DFT results

compound, symmetry, theory, result
ordered Sr0.5Ca1.5CuO3, "Cm, monoclinic", r2SCAN, 1D u_rms(Sr) at 0 K 0.037 Å; 1D u_rms(Ca) at 0 K 0.047 Å; 1D u_rms(Cu) at 0 K 0.038 Å; 1D u_rms(O) at 0 K 0.058 Å
YOF (yttrium oxyfluoride), "Pbca, orthorhombic", r2SCAN, 1D u_rms(Y) at 0 K 0.034 Å; 1D u_rms(O) at 0 K 0.054 Å; 1D u_rms(F) at 0 K 0.060 Å
B11 TiAg, -, r2SCAN, 1D u_rms(Ti) at 0 K 0.042 Å; 1D u_rms(Ag) at 0 K 0.040 Å
CoSnO3 (cobalt metastannate), "R3c, rhombohedral", r2SCAN+U, 1D u_rms(Co) at 0 K 0.040 Å; 1D u_rms(Sn) at 0 K 0.029 Å; 1D u_rms(O) at 0 K 0.053 Å